Simulation summary

a V<sub>3</sub>B<sub>2</sub>(100) (P4/mbm)/Ga<sub>2</sub>AsP(100) (P-4m2) [zincblende (110)] stack was studied in r²SCAN+rVV10 with HSE06 band edges (remark: this method failed a lab check: a barrier's change between two metals on one substrate), where its E<sub>c</sub> − E<sub>F</sub> at the interface equals 0.917 eV and its E<sub>F</sub> − E<sub>v</sub> at the interface equals 0.843 eV.
Measurements on Al on MoS2 find a Schottky barrier for electrons of 7 meV (approximate, three layers thick, transistor contact). Within r²SCAN+rVV10 with HSE06 band edges, Fm-3m Al(111) on P63/mmc MoS2(0001) (remark: this method failed a lab check: a barrier's change between two metals on one substrate) is found to have an E<sub>c</sub> − E<sub>F</sub> at the interface of 0.47 eV and an E<sub>F</sub> − E<sub>v</sub> at the interface of 0.97 eV.